Computed values

ScPd6Ga2 (C2/m) by r2SCAN => number of electrons in occupied 4p states per Ga atom 2.2, mean energy of the filled gallium 4p states measured from the Fermi level -3.58 eV